First-principles data

Compound & Case & Functional & Remark & Result \\
\hline
melt-quenched amorphous O-Nb (28.6 at.% Nb, balance O) & holes trapped by the film itself & DFT-HSE06 & this method missed its lab check; a learned potential made the glass; only 2 of 6 sites gave a value & standard deviation of the site distribution of vertical levels for the +1 to +2 transition, referenced to the valence band top 0.04 eV \\
melt-quenched amorphous O-Al-Si (25 at.% Al and 12.5 at.% Si, balance O) & carbon atom occupying a silicon site & DFT-HSE06 & this method missed its lab check; a learned potential made the glass; HSE06 spreads holes too much in silica; often inside a band & standard deviation of the site distribution of vertical levels for the -1 to -2 transition, referenced to the valence band top 0.16 eV \\